First-principles data

With DD-RSH-CAM, we obtain for the Hᵢ defect in triclinic Au(SeO₃)Cl [No. 2] a transition level above valence band (+1/0) of 2.28 eV and a transition level below conduction band (+1/0) of 1.66 eV. With r2SCAN, we obtain for Va(In)–Ga(In) in bixbyite indium(III) oxide [No. 206] (remark: the host may rearrange around Ga_In–v_In(+1)) a transition level above valence band (+1/0) of 0.27 eV. With r2SCAN with HSE06 band edges, we obtain for the B(Si) defect in orthorhombic SrCaSi [No. 62] (remark: further charges may be stable) a transition level above valence band (+2/0) of 0.26 eV, a transition level below conduction band (+2/0) of 0.59 eV, a transition level above valence band (0/-1) of 0.67 eV and a transition level below conduction band (0/-1) of 0.19 eV. With HSE06, we obtain for holes trapped by the film itself in amorphous Zr–Al–O (18.2 at.% Zr, 18.2 at.% Al and 63.6 at.% O) (mean over sites) (remark: this method failed its lab check; a learned potential made the glass) a transition level above valence band (+2/+1) of 1.41 eV, a transition level below conduction band (+2/+1) of 3.86 eV, a transition level above valence band (+1/0) of 0.92 eV, a transition level below conduction band (+1/0) of 4.35 eV, a transition level above valence band (+2/0) of 1.17 eV and a transition level below conduction band (+2/0) of 4.11 eV. With PBE0, we obtain for Li(Al)–Be(Al) in wurtzite aluminum nitride [No. 186] a transition level above valence band (+1/0) of 0.80 eV, a transition level above valence band (0/-1) of 1.32 eV, a transition level above valence band (-1/-2) of 1.96 eV and a transition level above valence band (-2/-3) of 3.19 eV. Calculations on Si(Hf)–Sc(Hf) in HZO [No. 7] (an ordered alloy) with HSE06 (remark: the host may rearrange around Sc_Hf–Si_Hf(+1)) yield a transition level above valence band (+1/0) of 0.53 eV and a transition level below conduction band (+1/0) of 5.05 eV. With HSE06, we obtain for the Nᵢ defect in cubic hafnium(IV) nitride a transition level above valence band (+1/0) of 0.56 eV, a transition level below conduction band (+1/0) of 1.39 eV, a transition level above valence band (0/-1) of 0.62 eV and a transition level below conduction band (0/-1) of 1.33 eV. With r2SCAN with HSE06 band edges, we obtain for the Yᵢ defect in monoclinic Y(CN₂)F [No. 11] a transition level above valence band (+3/+1) of 2.50 eV, a transition level below conduction band (+3/+1) of 2.05 eV, a transition level above valence band (+1/0) of 3.45 eV and a transition level below conduction band (+1/0) of 1.11 eV.